DFT results

compound  space group  functional  E_form [eV/atom]
NbZn₁₃  C2/m  DFT-r2SCAN  0.00